PtRh₂Y (#166) / DFT-r2SCAN / states at the Fermi level per eV per atom of its element (Y 4d) 0.17 / states at the Fermi level per eV per atom of its element (Rh 4d) 0.59 / states at the Fermi level per eV per atom of its element (Pt 5d) 0.28
CsCl-type AgSc / DFT-r2SCAN / states at the Fermi level per eV per atom of its element (Sc 3d) 0.89 / states at the Fermi level per eV per atom of its element (Ag 4d) 0.063
CaSr₂N (#71) / r2SCAN+rVV10 / states at the Fermi level per eV per atom of its element (Sr 4d) 0.55 / states at the Fermi level per eV per atom of its element (Ca 3d) 0.34 / states at the Fermi level per eV per atom of its element (N 2p) 0.12
CoMnSrAs₂ (#119) / DFT-r2SCAN / states at the Fermi level per eV per atom of its element (Sr 4d) 0.036 / states at the Fermi level per eV per atom of its element (Mn 3d) 0.11 / states at the Fermi level per eV per atom of its element (Co 3d) 0.28 / states at the Fermi level per eV per atom of its element (As 4s) 0.004 / states at the Fermi level per eV per atom of its element (As 4p) 0.10
AgY₈Ge₃Te₄ (#166) / r2SCAN+rVV10 / states at the Fermi level per eV per atom of its element (Y 4d) 0.68 / states at the Fermi level per eV per atom of its element (Ag 4d) 0.062 / states at the Fermi level per eV per atom of its element (Ge 4s) 0.002 / states at the Fermi level per eV per atom of its element (Ge 4p) 0.13 / states at the Fermi level per eV per atom of its element (Te 5s) 0.005 / states at the Fermi level per eV per atom of its element (Te 5p) 0.065
Pd2Pt8Zn (C2/m) / DFT-r2SCAN / states at the Fermi level per eV per atom of its element (Pd 4d) 1.20 / states at the Fermi level per eV per atom of its element (Pt 5d) 1.20 / states at the Fermi level per eV per atom of its element (Zn 3d) 0.011
In₃Au₅ (#63) / DFT-r2SCAN / states at the Fermi level per eV per atom of its element (Au 5d) 0.067 / states at the Fermi level per eV per atom of its element (In 5s) 0.13 / states at the Fermi level per eV per atom of its element (In 5p) 0.30
Ti₅Ge₂Si₂ (#64) / DFT-r2SCAN / states at the Fermi level per eV per atom of its element (Ti 3d) 1.03 / states at the Fermi level per eV per atom of its element (Ge 4s) 0.010 / states at the Fermi level per eV per atom of its element (Ge 4p) 0.17 / states at the Fermi level per eV per atom of its element (Si 3p) 0.078
AgTiB (#164) / DFT-r2SCAN / states at the Fermi level per eV per atom of its element (Ti 3d) 0.90 / states at the Fermi level per eV per atom of its element (Ag 4d) 0.062 / states at the Fermi level per eV per atom of its element (B 2p) 0.052
AlCu₂SrSe₄ (#121) / DFT-r2SCAN / states at the Fermi level per eV per atom of its element (Sr 4d) 0.083 / states at the Fermi level per eV per atom of its element (Cu 3d) 0.66 / states at the Fermi level per eV per atom of its element (Al 3p) 0.057 / states at the Fermi level per eV per atom of its element (Se 4p) 0.49
FeTiB₃ (#63) / DFT-r2SCAN / states at the Fermi level per eV per atom of its element (Ti 3d) 0.43 / states at the Fermi level per eV per atom of its element (Fe 3d) 0.66 / states at the Fermi level per eV per atom of its element (B 2p) 0.064
GaSc₄C₂As (#187) / DFT-r2SCAN / states at the Fermi level per eV per atom of its element (Sc 3d) 0.20 / states at the Fermi level per eV per atom of its element (Ga 4s) 0.057 / states at the Fermi level per eV per atom of its element (Ga 4p) 0.57 / states at the Fermi level per eV per atom of its element (C 2p) 0.036 / states at the Fermi level per eV per atom of its element (As 4s) 0.009 / states at the Fermi level per eV per atom of its element (As 4p) 0.44
BiSr₂Te (#63) / r2SCAN+rVV10 / states at the Fermi level per eV per atom of its element (Sr 4d) 0.25 / states at the Fermi level per eV per atom of its element (Bi 6s) 0.051 / states at the Fermi level per eV per atom of its element (Bi 6p) 1.13 / states at the Fermi level per eV per atom of its element (Te 5s) 0.005 / states at the Fermi level per eV per atom of its element (Te 5p) 0.058
HfPSe (#129) / r2SCAN+rVV10 / states at the Fermi level per eV per atom of its element (Hf 5d) 0.43 / states at the Fermi level per eV per atom of its element (P 3p) 0.10 / states at the Fermi level per eV per atom of its element (Se 4p) 0.084
Ca4Ag5Si3 (Cm) / DFT-r2SCAN / states at the Fermi level per eV per atom of its element (Ca 3d) 0.37 / states at the Fermi level per eV per atom of its element (Ag 4d) 0.038 / states at the Fermi level per eV per atom of its element (Si 3p) 0.33
MgCrPd6 (P4/mmm) / DFT-r2SCAN / states at the Fermi level per eV per atom of its element (Cr 3d) 1.32 / states at the Fermi level per eV per atom of its element (Pd 4d) 0.96